First-principles data

r²SCAN+rVV10 predicts that La-terminated La2SiO5(010) (X1 oxyorthosilicate structure) covered by Re(0001) has an interfacial separation of 2.33 angstrom.
r²SCAN+rVV10 predicts that Si2N2O(110) (sinoite structure) covered by CuZn(110) has an interfacial separation of 1.81 angstrom.
r²SCAN+rVV10 gives HfO2(100) (polar orthorhombic hafnia structure) covered by Ni(001) an interfacial separation of 1.53 angstrom.
r²SCAN+rVV10 gives Si3N4(10−10) (β-silicon nitride structure) covered by Cu(111) an interfacial separation of 1.88 angstrom.
r²SCAN+rVV10 predicts that NaF(001) (rock salt structure) covered by K(110) has an interfacial separation of 2.89 angstrom.
r²SCAN+rVV10 gives LaAlO3(10−10) (rhombohedral perovskite structure) covered by CuAu(101) an interfacial separation of 2.12 angstrom.
r²SCAN+rVV10 gives Al2O3(0001) (corundum structure) covered by Ru(0001) an interfacial separation of 2.27 angstrom.
r²SCAN+rVV10 gives PbWO4(101) (scheelite structure) covered by Mo(110) an interfacial separation of 2.02 angstrom.